DFT results

## AlZnY4 [No. 123], (101) surface plane, 10.1 Å slab
DFT (r2SCAN) results
surface energy σ: 1.36 J/m2

## CsAlN4H8 [No. 85]
r2SCAN+rVV10 results
high-frequency edge of the phonon DOS: 3561 cm^-1
average phonon frequency: 1103 cm^-1
T_D derived from the average phonon frequency: 2116 K
width of the widest forbidden frequency range between phonon bands: 1844 cm^-1
zero-point vibrational energy: 205.1 meV/atom
isochoric specific heat capacity (298 K): 0.798 J/g·K

## CoZr5Sb3 [No. 193]
DFT (r2SCAN) results
C11: 227 GPa
C12: 83.5 GPa
C13: 59.9 GPa
C33: 242 GPa
C44: 62.8 GPa

## CaSb2F12 [No. 5]
r2SCAN+rVV10 and r2SCAN results
maximum longitudinal piezoelectric coefficient e_33*: 0.08 C/m2
longitudinal d_max: 7.6 pC/N
largest shear component of the piezoelectric strain tensor: 17.0 pC/N
abs(d_h): 0.2 pC/N
maximum g_33 over all directions: 192 mV m/N
(k_t²)_max: 0.6 %

## InTl2K3I6 [No. 12]
r2SCAN+rVV10 results
energy above the convex hull: 25 meV/atom
energy of cohesion: 2.72 eV per atom
ρ: 4.56 g/cc
SOC-corrected formation energy: -1.111 eV per atom

## AuTl2KO2 [No. 58]
r2SCAN+rVV10 results
nearest-neighbour Au–O distance: 2.02 angstrom
nearest-neighbour Tl–O distance: 2.37 angstrom
nearest-neighbour K–O distance: 2.68 angstrom

## Ba2NF [R-3m], electrons
HSE06 + SOC results
S (600 K, doping 1e+18 cm⁻³): -614 uV/K
S (600 K, doping 1e+19 cm⁻³): -416 uV/K
S (600 K, doping 1e+20 cm⁻³): -224 uV/K
S (600 K, doping 1e+21 cm⁻³): -76 uV/K

## HfGe4SiN8 [No. 160]
DFT-PBEsol results
polarization-averaged long-wavelength refractive index: 2.746

## Hg2Zn3S3Te2 [Cm]
vdW-DF2 results
enthalpy of formation: -0.43 eV per atom

## BaCu2GeS4 [P3121], Sb on Ge's site
r2SCAN with HSE06 band edges results
zero-phonon line energy E_ZPL for capture of an electron by the defect with charge +1: 1.21 eV
structural relaxation energy after a defect of charge +1 captures an electron: 0.36 eV
mean phonon energy ħω for electron capture at q = +1: 38 meV
S (Huang–Rhys, lower bound) for e⁻ capture at q = +1: 9.4
classical electron capture barrier for charge state +1: 0.50 eV
luminescence band maximum for radiative capture of an electron by the defect with charge +1: 0.85 eV

## Sc5AsSe4 [No. 166]
DFT (r2SCAN) results
ρ: 5.01 g/cc
energy of cohesion: 5.10 eV per atom
density of states at the Fermi level: 0.529 per eV per atom

## Ag3ZrF7 [Cm]
r2SCAN shifted to the HSE06 gap results
index of refraction for 589 nm light polarized perpendicular to the bc-plane: 1.68
n (E ∥ b, λ = 589 nm): 1.72
n (E ∥ c, λ = 589 nm): 1.74